Calculated properties

MACE-MPA-0 (machine-learned potential) predicts that Cr₂Co₅Ir (space group I4/mmm) has a formation energy of 0.01 eV/atom.
DFT (r2SCAN) predicts that La2Ni4AuSi3 (space group P-4m2) has a formation energy of -0.65 eV/atom.
hybrid DFT (HSE06) predicts that a F dopant on a S site in WSeS (space group P-3m1) has a transition level above valence band (+1/0) of 0.60 eV and a transition level below conduction band (+1/0) of 0.79 eV.
DFT (r2SCAN) gives Ti5FeCo4 (space group P4/mmm) a plasma frequency of 4.14 eV, a rms Fermi velocity of 4.00 ×10⁵ m/s, a resistivity times mean free path of 12.2 ×10⁻¹⁶ Ω m², a lowest plasma frequency of 3.91 eV, a highest plasma frequency of 4.24 eV and a resistivity times mean free path along best axis of 11.3 ×10⁻¹⁶ Ω m².
DFT (r2SCAN) predicts that Sc₃Cu₄Ge₂Si₂ (space group Immm) has a resistivity at 300 K (a) of 12 μΩ cm, a resistivity at 300 K (b) of 15 μΩ cm and a resistivity at 300 K (c) of 28 μΩ cm.
DFT (PBEsol) gives MgGaSiN3 (space group Cc) (+1% biaxial strain in the (001) plane) a mean electron effective mass of 0.30 m_e.
r2SCAN+rVV10 with HSE06 band edges predicts that tetragonal LaCuOSe (100) grown on tetragonal Cu₂CdSiTe₄ (110) has a valence offset (film less substrate) of -0.34 eV and a conduction offset (film less substrate) of 1.15 eV.
r2SCAN+U gives HfTi₃O₅ (space group Imm2) a formation energy of -2.87 eV/atom.
r2SCAN+rVV10 predicts that La₂SnBr₈ (space group C2/m) has a hole mass (at 34° from [101]) of 2.0 m_e, a hole mass (along b) of 5.5 m_e and a hole mass (at 16° from [10−1]) of 9.1 m_e.
DFT (r2SCAN) predicts that the (11-21) facet of BaFe₂Al₉ (space group P6/mmm) has a surface energy of 1.33 J/m2.
r2SCAN+rVV10 gives SnTeSe (space group C2/m) a nearest neighbours (Sn–Se) of 2.71 Å and a nearest neighbours (Sn–Te) of 2.93 Å.
hybrid DFT (HSE06) predicts that Na₄Ni₇(PO₄)₆ (space group Cm) has a calculated band gap of 4.77 eV.